{"compound": "CuPaPO", "space_group": "P4/nmm", "method": "r2SCAN meta-GGA", "E_hull [meV per atom]": 0.0, "cohesive energy (E_coh) [eV per atom]": 6.07, "DOS at EF [per eV per atom]": 0.48, "Sommerfeld parameter γ from the bare DOS at EF [mJ/(mol K²)]": 4.52, "density ρ [g cm⁻³]": 9.58, "formation energy per atom including spin-orbit coupling [eV per atom]": -1.961}
{"compound": "Ag3Pd2Sr3", "space_group": "Cmcm", "method": "r2SCAN meta-GGA", "E_hull [meV per atom]": 48, "cohesive energy (E_coh) [eV per atom]": 3.18, "DOS at EF [per eV per atom]": 0.35, "Sommerfeld parameter γ from the bare DOS at EF [mJ/(mol K²)]": 6.56, "density ρ [g cm⁻³]": 6.43}